First-principles data

Calculations on Mg1 Sc4 (I4/mmm) with r2SCAN yield a formation energy relative to the convex hull of 27 meV per atom, an E_coh per atom of 3.55 eV atom⁻¹, a Fermi-level density of states of 0.64 per eV per atom, a γ_bare of 7.60 mJ/(mol K²) and a ρ_calc of 2.75 g cm⁻³.

Calculations on YFeCoB2 (I-4m2) with r2SCAN yield a formation energy relative to the convex hull of 49 meV per atom, an E_coh per atom of 5.60 eV atom⁻¹, a Fermi-level density of states of 0.22 per eV per atom, a γ_bare of 2.60 mJ/(mol K²) and a ρ_calc of 6.23 g cm⁻³.